Calculations on hexagonal Ge1 Hf3 N2 (P63/mmc, hexagonal) with r²SCAN yield a magnetic moment of 0.00 μB per formula unit.
With r²SCAN, we obtain for LiAg2Mg4In2AlS10 (C2) a magnetic moment of 0.00 μB per formula unit.
With r²SCAN, we obtain for Y2Be2O5 (Cc) a magnetic moment of 0.00 μB per formula unit.
With optB88-vdW, we obtain for spinel CuV2S4 (remark: in its own antiferromagnetic order) a magnetic moment of 0.00 μB per formula unit.